First-principles data

compound	symmetry	system	functional	remark	result
AgAu5	P4/mmm	-	DFT (r2SCAN)	-	R(450 nm) 40 %; R(550 nm) 62 %; R(633 nm) 94 %; R(650 nm) 94 %
BaZnTe2O7	Ama2	at 300 K	DFT (r2SCAN)	-	phonon thermal conductivity (κph) 3.2 W/(m·K); kL (no isotope scattering) 3.3 W/(m·K); lattice thermal conductivity κL for 100 nm grains 2.5 W/(m·K); lattice thermal diffusivity 1.4 mm²/s; CV 2.26 MJ/(m³ K); heat-capacity-weighted relative anharmonic linewidth (% of phonon frequency) 2.5
orthorhombic GaCdTlF6	#74	-	DFT (r2SCAN)	-	electron occupation of the 4s subshell per gallium atom 0.4; gallium 4s band centre (filled states only, valence band top at zero) -6.06 eV; electron occupation of the 4p subshell per gallium atom 0.6; gallium 4p band centre (filled states only, valence band top at zero) -3.90 eV; electron occupation of the 2p subshell per fluorine atom 5.6; fluorine 2p band centre (filled states only, valence band top at zero) -2.37 eV
orthorhombic Zr4Sr4O11	#38	-	DFT (r2SCAN)	doubtful	harmonic mean of the directional hole effective masses 0.972 m0
orthorhombic IrSiP	#31	-	DFT (r2SCAN)	-	elastic shear modulus 139 GPa; elastic modulus (E) 339 GPa
monoclinic SnPd6Ca2	#12	-	DFT (r2SCAN)	-	computed band gap with SOC 0.00 eV
CsCl-type AlIr	-	uniaxial strain ∥ [001]: -0.75%	PET-OMAD-S (machine-learned potential)	-	cell volume per atom 13.3 Å³/atom
monoclinic InTl2Na3O6	#12	-	DFT (r2SCAN)	-	bulk modulus 94 GPa
triclinic C17H14CoN2O4	#2	-	r²SCAN+rVV10	-	cell volume per atom 9.0 Å³/atom
RbNa2TeH	P4/mmm	-	hybrid DFT (HSE06)	-	ΔHf -0.63 eV/atom
sinoite (Si2N2O)	-	Al dopant on a Si site adjacent to an Al dopant on a Si site	hybrid DFT (HSE06)	-	pairing energy for Fermi level at the valence band maximum (positive = bound) 0.19 eV; pairing energy for Fermi level in the middle of the gap (positive = bound) -0.89 eV; pairing energy for Fermi level at the conduction band minimum (positive = bound) -0.89 eV; pairing energy for neutral defects (positive = bound) 0.29 eV
monoclinic Au12AgPd5	#12	-	DFT (r2SCAN)	-	shortest Au–Au distance 2.82 Å; distance between the nearest palladium and gold atoms 2.85 Å; distance between the nearest silver and gold atoms 2.86 Å